Simulation summary

| formula | space group | method | remark | total spin moment [μB/formula unit] |
|---|---|---|---|---|
| L21-Ni2TiAl | - | r2SCAN+D4 | - | 0.00 |
| MoPt3 | I4/mmm | r2SCAN | - | 0.50 |
| BaRh2Sb2 | I4/mmm | r2SCAN | - | 0.00 |
| Nb2S | P4/nmm | r2SCAN | - | 0.00 |
| Hg3InI4 | Cmcm | r2SCAN+rVV10 | - | 0.00 |
| FeHfNb2O8 | P2 | PBE+U | another spin order may be lower | 4.00 |
| Zr2MnAl3 | P63/mmc | r2SCAN | - | 0.00 |
| Cu3TiO4 | C2/m | r2SCAN+U | - | 0.00 |
| BiBrF8 | P2/c | r2SCAN+D4 | - | 0.00 |
| TiCuGeAs | P4/nmm | r2SCAN | - | 0.00 |
| Pb5O4S | Pmmn | r2SCAN+rVV10 | - | 0.00 |
| CsMn2P2 | I4/mmm | revPBE | other calculations of this phase find no net moment | 3.68 |
| Rb2TlVO4 | P21/m | PBE+U | - | 0.00 |
| CoNi5 | Cmmm | r2SCAN | - | 5.59 |
| Cs2Be7FeHf8Te8 | P1 | r2SCAN+rVV10 | - | 0.00 |
| KFe2S3 | Cmcm | r2SCAN+rVV10 | - | 0.00 |